Calculated properties

compound; symmetry; method; result
tetragonal AsCe₂Te₃; No. 115; r²SCAN+rVV10; electronic density of states N(E_F) with SO coupling 0.32 per eV per atom
tetragonal Au₂Li₄PbSn; No. 115; r²SCAN; electronic density of states N(E_F) with SO coupling 0.26 per eV per atom
orthorhombic Cu₃Ir₂Zn₃; No. 47; r²SCAN; "electronic density of states N(E_F) with SO coupling 0.26 per eV per atom; cohesive energy including spin-orbit coupling 3.77 eV/atom"
tetragonal SnTe₄Zn₂; No. 111; r²SCAN+rVV10; electronic density of states N(E_F) with SO coupling 0.009 per eV per atom
monoclinic CMoSi₂WY₂; No. 8; r²SCAN; electronic density of states N(E_F) with SO coupling 0.24 per eV per atom
cubic AlHf₂Mo; No. 225; r²SCAN; electronic density of states N(E_F) with SO coupling 0.55 per eV per atom
tetragonal AlB₂Ru₅Ta₂; No. 127; r²SCAN; "electronic density of states N(E_F) with SO coupling 0.39 per eV per atom; cohesive energy including spin-orbit coupling 6.81 eV/atom"
hexagonal AuGeLa; No. 187; r²SCAN; electronic density of states N(E_F) with SO coupling 0.61 per eV per atom
rhombohedral Au₄Mg₂SrZn; No. 166; r²SCAN; electronic density of states N(E_F) with SO coupling 0.31 per eV per atom
La4SiTeSe2; P2/m; r²SCAN+rVV10; electronic density of states N(E_F) with SO coupling 0.40 per eV per atom
tetragonal B₂Rh₅SbSc₂; No. 127; r²SCAN; electronic density of states N(E_F) with SO coupling 0.28 per eV per atom
tetragonal Fe₄Hf₅Mo; No. 123; r²SCAN; electronic density of states N(E_F) with SO coupling 0.62 per eV per atom
Ac4ThP5; I4/m; r²SCAN+rVV10; electronic density of states N(E_F) with SO coupling 0.23 per eV per atom
tetragonal AlAu₂Sc₂; No. 127; r²SCAN; electronic density of states N(E_F) with SO coupling 0.63 per eV per atom
cubic AgNb₆Pt; No. 200; r²SCAN; electronic density of states N(E_F) with SO coupling 1.15 per eV per atom
orthorhombic AlHf₃O; No. 63; r²SCAN; "electronic density of states N(E_F) with SO coupling 0.48 per eV per atom; cohesive energy including spin-orbit coupling 6.21 eV/atom"
tetragonal OPb₂Zr₆; No. 128; r²SCAN; electronic density of states N(E_F) with SO coupling 0.56 per eV per atom
hexagonal CHfInZr; No. 187; r²SCAN; electronic density of states N(E_F) with SO coupling 0.25 per eV per atom
tetragonal AuGePd₅; No. 123; r²SCAN; electronic density of states N(E_F) with SO coupling 0.37 per eV per atom
HfNiPdIn; F-43m; r²SCAN; electronic density of states N(E_F) with SO coupling 0.61 per eV per atom
hexagonal MgSb₂Zr₆; No. 189; r²SCAN; electronic density of states N(E_F) with SO coupling 0.63 per eV per atom
tetragonal Cu₃La₂PdSn₄; No. 115; r²SCAN; electronic density of states N(E_F) with SO coupling 0.43 per eV per atom
tetragonal BiLa₃Sn₄; No. 140; r²SCAN; electronic density of states N(E_F) with SO coupling 0.62 per eV per atom
rhombohedral IrPt₂Sn₄; No. 166; r²SCAN; electronic density of states N(E_F) with SO coupling 0.33 per eV per atom